First-principles data

Mg2Pt8Sb (P4/mmm) / r2SCAN / hyperbolic window width: 0.00 eV / avg. Im ε_inter for λ from 800 to 2500 nm: 44
monoclinic YSc5N6 (#12), missing nitrogen atom (v_{N}), crystallographic site 4i, (x, y, z) = (0.26, 0, 0.74) / r²SCAN with HSE06 band edges (remark: further charges may be stable; Its formation energy is below zero at every Fermi level, so either the crystal takes up this defect in bulk, or a competing phase that would limit it isn't listed) / number of unpaired electrons (q = +3): 0.00 / number of unpaired electrons (q = +2): 1
orthorhombic YScSi2 (#38) / r2SCAN / yttrium 4d density of states at the Fermi energy per eV per yttrium atom: 0.68 / scandium 3d density of states at the Fermi energy per eV per scandium atom: 0.86 / silicon 3p density of states at the Fermi energy per eV per silicon atom: 0.15
monoclinic Li2HfO3 (lithium hafnate) (#15), free carriers (electrons) / HSE06 with spin–orbit coupling / Seebeck coefficient S at T = 300 K and doping concentration 1e+18 cm⁻³: -467 μV/K / Seebeck coefficient S at T = 300 K and doping concentration 1e+19 cm⁻³: -272 μV/K / Seebeck coefficient S at T = 300 K and doping concentration 1e+20 cm⁻³: -112 μV/K / Seebeck coefficient S at T = 300 K and doping concentration 1e+21 cm⁻³: -53 μV/K
ZrSb (Cmcm) / r2SCAN / bulk modulus (K): 92.7 GPa
cubic ordered ZnTe0.125Se0.875 (#216), excess electron self-trapped as a small polaron / r2SCAN (remark: no self-trapped carrier was found) / energy gain upon self-trapping: 0.00 eV
tetragonal BaAu2SnBi (#119) / r²SCAN+rVV10 (remark: metallic, and in good metals electrons carry most of the heat) / B/G ratio: 4.17 / compressional wave velocity: 2.90 km s⁻¹ / transverse sound velocity: 1.24 km s⁻¹ / mean acoustic wave velocity: 1.40 km s⁻¹ / Debye temp.: 138 K / κ_min: 0.33 W m⁻¹ K⁻¹
trigonal PdSb2O6 (#162) / r2SCAN / average volume per atom: 12.3 Å³ per atom